{"formula": "Mg3In2Ga2", "sg": "P-1", "xc": "r²SCAN", "reflectance (450 nm) [%]": 83, "reflectance (550 nm) [%]": 82, "reflectance (633 nm) [%]": 81, "reflectance (650 nm) [%]": 81}
{"formula": "AgIrBaGe", "sg": "P4/nmm", "xc": "r²SCAN", "reflectance (450 nm) [%]": 36, "reflectance (550 nm) [%]": 44, "reflectance (633 nm) [%]": 51, "reflectance (650 nm) [%]": 51}
{"formula": "In3ZnY2", "sg": "P63/mmc", "xc": "r²SCAN", "reflectance (450 nm) [%]": 52, "reflectance (550 nm) [%]": 56, "reflectance (633 nm) [%]": 52, "reflectance (650 nm) [%]": 51}
{"formula": "Mo4Sc2Si5", "sg": "Ibam", "xc": "r²SCAN", "reflectance (450 nm) [%]": 51, "reflectance (550 nm) [%]": 52, "reflectance (633 nm) [%]": 52, "reflectance (650 nm) [%]": 51}
{"formula": "La6NiIr2Pt", "sg": "R3", "xc": "r²SCAN", "reflectance (450 nm) [%]": 45, "reflectance (550 nm) [%]": 44, "reflectance (633 nm) [%]": 46, "reflectance (650 nm) [%]": 47}
{"formula": "BiRhMg", "sg": "F-43m", "xc": "r²SCAN", "reflectance (450 nm) [%]": 34, "reflectance (550 nm) [%]": 46, "reflectance (633 nm) [%]": 49, "reflectance (650 nm) [%]": 49}
{"formula": "Ni5Mn", "sg": "P-62m", "xc": "r²SCAN", "reflectance (450 nm) [%]": 55, "reflectance (550 nm) [%]": 61, "reflectance (633 nm) [%]": 66, "reflectance (650 nm) [%]": 66}
{"formula": "Zn2Au3Cu", "sg": "Cmmm", "xc": "r²SCAN", "reflectance (450 nm) [%]": 51, "reflectance (550 nm) [%]": 71, "reflectance (633 nm) [%]": 90, "reflectance (650 nm) [%]": 92}
{"formula": "ordered Ba0.5Sr0.5In", "sg": "P4/mmm", "xc": "r²SCAN", "reflectance (450 nm) [%]": 58, "reflectance (550 nm) [%]": 59, "reflectance (633 nm) [%]": 55, "reflectance (650 nm) [%]": 56}
{"formula": "GaLaSi", "sg": "P3m1", "xc": "r²SCAN", "reflectance (450 nm) [%]": 42, "reflectance (550 nm) [%]": 49, "reflectance (633 nm) [%]": 52, "reflectance (650 nm) [%]": 52}
{"formula": "Ga2NiTi3C", "sg": "Fd-3m", "xc": "r²SCAN", "reflectance (450 nm) [%]": 44, "reflectance (550 nm) [%]": 46, "reflectance (633 nm) [%]": 53, "reflectance (650 nm) [%]": 54}
{"formula": "Ir2Ru", "sg": "P-3m1", "xc": "r²SCAN", "reflectance (450 nm) [%]": 75, "reflectance (550 nm) [%]": 76, "reflectance (633 nm) [%]": 76, "reflectance (650 nm) [%]": 77}